Crystal	Space group	System	Functional	Remark	Result
Ge₃Sn₃Se₂Te₄	No. 12	-	HISS	doubtful	electron effective mass m* 0.21 m0
TaW	Fd-3m	interstitial Mg	r²SCAN	sensitive to the k-mesh	Mg–host binding energy for a single guest atom -8.91 eV; insertion voltage for a single Mg atom -4.46 V
Ag4Cu5	P-1	(001) surface, 11.6 Å film	r²SCAN	-	density of states within about 0.2 eV of the Fermi energy 0.289 states/eV per atom
Ti(11-20)/1L WSi₂N₄	-	-	r2SCAN+rVV10	-	ideal work of separation (unrelaxed) 0.717 J/m²; out-of-plane spacing between the 2D layer and the electrode 2.41 Å; WF of the contact 3.328 eV; ΔE_vac on adding the sheet -0.355 eV
Ca₃AuZn₂	No. 123	-	r²SCAN	-	L* value 75; a* (CIELAB colour) 16; colour coordinate b* 3; metric chroma C*ab 16
C₄H₄Cl₄O₃	No. 14	-	r2SCAN with spin–orbit coupling	-	VB spin splitting 0.00 meV; valence-band linear Rashba/Dresselhaus spin-splitting coefficient 0.00 eV Å; conduction-band spin splitting 0.00 meV; spin-splitting parameter α of the conduction band 0.00 eV Å
Y₃Cu₂Au₄	No. 12	-	r²SCAN	-	formation energy -0.69 eV/atom
HoWC₂	No. 62	-	r²SCAN	-	density of states at the Fermi level 0.28 per eV per atom